According to r²SCAN+D3(BJ), MgZnSi2As4 (Pc) (remark: doubtful: it includes the strain energy of another functional's geometry) has a formation energy of -0.32 eV/atom.
At the BEEF-vdW level, Bi2Ga4O9 (Pbam) shows a formation energy of -1.64 eV/atom.
At the r2SCAN level, In₅Te₂SeS₂ (R3̄m) shows a formation energy of -0.46 eV/atom.
At the r²SCANh level, β-HfB₂O₅ shows a formation energy of -3.07 eV/atom.
According to r2SCAN, Cs₂AuH₅ (I4mm) has a formation energy of -0.22 eV/atom.
According to r2SCAN, Y6Zn2Bi (Immm) has a formation energy of -0.37 eV/atom.
According to PBEsol, V₃Mo₃Pd₂ (R32) has a formation energy of -0.06 eV/atom.
According to r²SCAN+U, CoV₂O₆·4H₂O (C2/c) has a formation energy of -1.53 eV/atom.
According to HSE06+D3(BJ), Cd₂Al₂S₄Se (P3̄m1) (remark: doubtful: it includes the strain energy of another functional's geometry) has a formation energy of -0.97 eV/atom.
According to r2SCAN, a random alloy of ZnSi0.125Ge0.875N2 (Pna21) has a formation energy of -0.41 eV/atom.
According to r²SCAN+rVV10, Ta₄Ru₂NiPdSn₄ (I4̄) has a formation energy of -0.30 eV/atom.
At the r2SCAN level, OsPdAl₂ (P4/mmm) shows a formation energy of -0.74 eV/atom.
At the vdW-DF2 level, Ge3SiC6 (R3m) shows a formation energy of 0.84 eV/atom.
According to r2SCAN, GaTi₈N₄ (I4/m) has a formation energy of -1.38 eV/atom.
At the r2SCAN level, spinel CuIn₅S₈ shows a formation energy of -0.74 eV/atom.
At the SOGGA level, Sr₂ZnCd₃Ge₂Si₂ (C2) shows a formation energy of -0.30 eV/atom.
At the PET-MAD-S 1.6 (machine-learned potential) level, Ga₃Al₂N₂As₃ (I4̄m2) shows a formation energy of -0.42 eV/atom.
According to BLYP, YRu₂Ga₂C (P4/mmm) (remark: doubtful: it includes the strain energy of another functional's geometry) has a formation energy of -0.34 eV/atom.
At the HSE06 level, Na₂Cu₂SnTe₄ (C2/m) shows a formation energy of -0.49 eV/atom.
According to PET-OMat-S (machine-learned potential), CdHg₃ZnS₅ (R3m) has a formation energy of -0.34 eV/atom.
At the r²SCAN+U level, Sr₂MnGaO₅ (Fmmm) shows a formation energy of -2.63 eV/atom.
At the r²SCAN+U level, Tl2ZnVF6 (Fm-3m) shows a formation energy of -2.48 eV/atom.
According to TM, Pb4HgSTe4 (I4mm) (remark: doubtful: it includes the strain energy of another functional's geometry) has a formation energy of -0.29 eV/atom.
According to N12, HfLi₃CuZn (R3m) has a formation energy of 0.15 eV/atom.
At the HSE06 level, AgOF (C2/m) (remark: doubtful: it includes the strain energy of another functional's geometry) shows a formation energy of -0.41 eV/atom.
According to r2SCAN, CaYCo (C2/m) has a formation energy of 0.02 eV/atom.
According to HSE06, cubic Mg₂Sn has a formation energy of -0.24 eV/atom. Measurements on Mg2Sn (Fm-3m) find a formation enthalpy of -18.3 kcal/mol (298 K).
At the r2SCAN level, Ta3Ni4Sn4 (I-42m) shows a formation energy of -0.18 eV/atom.
According to TPSS, Ga3Al2N4As (R3m) (remark: doubtful: it includes the strain energy of another functional's geometry) has a formation energy of -0.67 eV/atom.
At the r2SCAN level, a random substitutional alloy of YₓHo₁₋ₓN (x = 0.754) (Fm3̄m) shows a formation energy of -1.98 eV/atom.
According to PET-OMat-S (machine-learned potential), La₂ZrTiGe₂ (Immm) has a formation energy of -0.62 eV/atom.
At the r2SCAN level, Mg₆STe₅ (P3m1) shows a formation energy of -1.12 eV/atom.